RaS₂ (C2/c), (010) surface plane, 4.8 Å thick layer; HSE06 (remark: doubtful: it includes the strain energy of another functional's geometry); specific surface energy: 0.4 J/m^2
iron(I) hydride (Fm3̄m), (100) surface plane; r2SCAN; specific surface energy: 1.4 J/m^2
chromium thiochloride (Pmmn), (001) surface plane; r2SCAN+rVV10; specific surface energy: 0.1 J/m^2
ScTbTe (P4/nmm), (001) surface plane; PBEsol; specific surface energy: 1.1 J/m^2
Pb₂CdAs₂ (R3̄m), (0001) surface plane; r2SCAN+rVV10; specific surface energy: 0.3 J/m^2
CsTh₂P₃O₁₂ (C2/c), (201̄) surface plane, O-terminated, with O and O beneath; r2SCAN; specific surface energy: 0.4 J/m^2
C₂H₇GdO₈S (P1̄), (001) surface plane, H-terminated, with H beneath; r2SCAN+rVV10; specific surface energy: 0.3 J/m^2
TiGe (Cmcm), (001) surface plane, 16.5 Å thick layer; r2SCAN+SOC (remark: doubtful: it includes the strain energy of another functional's geometry); specific surface energy: 1.5 J/m^2
BiSc₂O (P4/nmm), (100) surface plane, 10.5 Å thick layer; mBEEF (remark: doubtful: it includes the strain energy of another functional's geometry); specific surface energy: 0.9 J/m^2
ScCe₆O₁₂ (R3̄), (101̄0) surface plane; r2SCAN; specific surface energy: 1.0 J/m^2
Ni₂NdGe₂ (I4/mmm), (001) surface plane, treated as non-magnetic; r2SCAN; specific surface energy: 1.4 J/m^2
In₂GeSe (I4̄2d), (110) surface plane; r2SCAN+rVV10; specific surface energy: 0.6 J/m^2
GaNiV (P6₃/mmc), (101̄0) surface plane, 10.7 Å thick layer; PET-OMAD-S (machine-learned potential); specific surface energy: 2.2 J/m^2
L10 IrMn, (100) surface plane, terminated by a half layer of Mn, with Ir beneath; r2SCAN; specific surface energy: 2.9 J/m^2
Sr₂AgHg₂As₃O₁₂ (I4₁/acd), (001) surface plane; r2SCAN (remark: may be polar); specific surface energy: 0.8 J/m^2
AlYGe (Cmcm), (001) surface plane, terminated by a half layer of Al, with YGe beneath; r2SCAN; specific surface energy: 1.1 J/m^2
Ta3W2Mo (Cmmm), (010) surface, 6.8 Å film; r2SCAN; specific surface energy: 3.1 J/m^2
CoBaN₃ (C2/m), (001) surface plane, N-terminated, with N beneath; r2SCAN; specific surface energy: 0.3 J/m^2
Hg₁₂Mg₃CuS₁₆ (I4̄3m), (321) surface plane; r2SCAN+rVV10; specific surface energy: 0.5 J/m^2
CuV₃ (Cmmm), (010) surface plane, 9.7 Å thick layer; PET-MAD-S 1.6 (machine-learned potential); specific surface energy: 2.4 J/m^2
K₃AsSe₃ (P2₁3), (100) surface plane; r2SCAN+rVV10; specific surface energy: 0.3 J/m^2
SnWO4 (Pnna), (010) surface; r2SCAN; specific surface energy: 0.3 J/m^2
Re₂C (P6₃/mmc), (202̄3) surface plane; r2SCAN; specific surface energy: 4.0 J/m^2
CoZrSc₂ (Cmcm), (041) surface plane, treated as non-magnetic; r2SCAN; specific surface energy: 1.5 J/m^2